{"compound": "Al2Ga2N3As", "space_group": "P3m1", "method": "rev-vdW-DF2", "unit-cell volume (Z = 1) [Å³]": 113.6, "volume per atom [Å³]": 14.20}
{"compound": "zinc-blende InP", "space_group": "F-43m", "method": "PET-OMAD-S+D3(BJ) (machine-learned potential)", "unit cell volume (8 atoms) [Å³]": 197.5}
{"compound": "Zr8Au", "space_group": "I4/mmm", "method": "DFT (PBEsol)", "cell volume (18 atoms) [Å³]": 384.7}
{"compound": "NbTaSi2", "space_group": "P4/mmm", "method": "DFT (PBEsol)", "conventional cell volume [Å³]": 66.32, "number of formula units Z": 1}
{"compound": "PbSiS4", "space_group": "I-4", "method": "DFT (PBEsol)", "volume of the conventional unit cell (12 atoms) [Å³]": 305.0}
{"compound": "TiZrS2Se2", "space_group": "P-3m1", "method": "rev-vdW-DF2", "cell volume V [Å³]": 131.4, "number of formula units Z": 1}
{"compound": "Li8Th3ZrTe12", "space_group": "C2", "method": "DFT (r2SCAN)", "unit cell volume (Z = 2) [Å³]": 1398}
{"compound": "NdCoSiF", "space_group": "P4/nmm", "method": "DFT (r2SCAN)", "cell volume [Å³]": 125.5, "number of atoms in the cell": 8}